First-principles data

Pd3Sn in Fm-3m / r2SCAN-L / cell volume (Z = 4): 262.8 Å³
Mn3PbN in Pm-3m / r2SCAN / cell volume (5 atoms): 73.20 Å³
Be4S3O in Cm / PBEsol / conventional cell volume: 195.5 Å³ / number of atoms in the cell: 16
MgS5Cl4 in P1 / r2SCAN+rVV10 / conventional cell volume: 512.0 Å³ / number of formula units Z: 2